Computed values

Task: estimate the r²SCAN result for orthorhombic Mg5Zn (space group Amm2).
Answer: unit cell volume (12 atoms) 249.4 Å³